Calculated properties

## YTiTaO6 (yttrium titanium tantalate) (#14)
DFT (r2SCAN) results
unit cell volume (36 atoms): 421.2 Å³

## Cu2Ag2LiCl5 (#8)
DFT (PBE) results
unit-cell volume: 436.6 Å³
number of formula units Z: 2

## Lu3O4Br (#123)
DFT (r2SCAN) results
unit cell volume (Z = 1): 129.9 Å³

## NaSrBa2 (#47)
TM results
unit cell volume: 214.2 Å³
number of atoms in the cell: 4

## Cu5NiRu4 (#156)
DFT (PBEsol) results
unit cell volume (Z = 1): 123.3 Å³
volume per atom: 12.33 Å³

## NiCoIrSi6 (#107)
MACE-MPA-0 (machine-learned potential) results
unit-cell volume: 251.4 Å³
number of formula units Z: 2

## GeBi4STe6 (#164)
r²SCAN+rVV10+SOC results
unit cell volume: 384.6 Å³
number of formula units Z: 1

## Cd5SSe3Te (#44)
Stillinger-Weber (force field) results
volume of the unit cell: 565.0 Å³
number of formula units Z: 2
volume per atom: 28.25 Å³

## Ge3Si2C (#8)
GFN1-xTB (tight binding) results
cell volume V: 487.0 Å³
number of formula units Z: 4
volume per atom: 20.29 Å³

## 4H-Si (P63/mmc)
DFT (PBE) results
conventional cell volume (8 atoms): 163.3 Å³
volume per atom: 20.42 Å³

## In4NAs2Sb (#160)
MACE-MPA-0 (machine-learned potential) results
unit cell volume (hexagonal axes): 657.2 Å³
number of atoms in the cell: 24

## BaO (barium oxide) (#194)
DFT (r2SCAN) results
unit cell volume: 99.44 Å³
number of formula units Z: 2
volume per atom: 24.86 Å³

## FeSi-type manganese monosilicide
PET-OMat-S (machine-learned potential) results
cell volume V: 92.45 Å³
number of formula units Z: 4

## GaAlO3 (Pnma)
DFT (r2SCAN) results
conventional cell volume (Z = 4): 196.2 Å³

## YAlO3 (R-3c)
DFT (LDA) results
unit cell volume (hexagonal axes, Z = 6): 293.9 Å³

## 3R-NbS2 (R3m)
PBE+D3(BJ) results
unit-cell volume (hexagonal axes): 166.3 Å³
number of atoms in the cell: 9
volume per atom: 18.48 Å³

## ScTlTe2 (#166)
r²SCAN+rVV10 results
volume of the conventional unit cell (hexagonal axes, Z = 3): 375.0 Å³

## Zn3Be4Cu7 (#123)
DFT (r2SCAN) results
cell volume V: 150.8 Å³
number of atoms in the cell: 14
volume per atom: 10.77 Å³

## Cr2AsP3 (#12)
DFT (r2SCAN) results
unit-cell volume: 378.0 Å³
number of formula units Z: 4

## In8Au4TiZr3 (#139)
DFT (r2SCAN) results
cell volume V: 648.3 Å³
number of formula units Z: 2

## Y3AsTe2 (#164)
TM results
volume of the unit cell (6 atoms): 162.2 Å³

## CuMn2O4 (I41/amd)
DFT (r2SCAN) results
conventional cell volume (Z = 4): 286.7 Å³

## PtMgSi (#62)
r²SCAN+rVV10 results
cell volume (Z = 4): 190.6 Å³

## Pt8Re (#139)
PET-OMat-S (machine-learned potential) results
unit cell volume (Z = 2): 278.9 Å³

## HgZn3Te4 (Pm)
r²SCAN+rVV10 results
unit-cell volume: 237.2 Å³
number of formula units Z: 1
volume per atom: 29.65 Å³

## ZnSnO2 (#166)
rev-vdW-DF2 results
unit cell volume (hexagonal axes): 370.5 Å³
number of atoms in the cell: 24
volume per atom: 15.44 Å³

## CaMgSeTe (R3m)
DFT (PBE) results
cell volume V (hexagonal axes): 318.5 Å³
number of atoms in the cell: 12

## ordered NbMo0.5W0.5 (#44)
r²SCAN+rVV10 results
cell volume: 132.5 Å³
number of atoms in the cell: 8
volume per atom: 16.56 Å³

## Cu3PdAs2 (#115)
DFT (LDA) results
unit cell volume (6 atoms): 83.77 Å³

## SnK2GeCl6 (#6)
DFT (r2SCAN) results
unit cell volume: 300.6 Å³
number of formula units Z: 1
volume per atom: 30.06 Å³

## ZrCrN2 (P-6m2)
DFT (PBEsol) results
remark: not the ground state
volume of the conventional unit cell: 49.17 Å³
number of atoms in the cell: 4

## CsBaTa3Ru8In2Sn5 (Pmm2)
DFT (r2SCAN) results
unit cell volume (Z = 1): 467.2 Å³
volume per atom: 23.36 Å³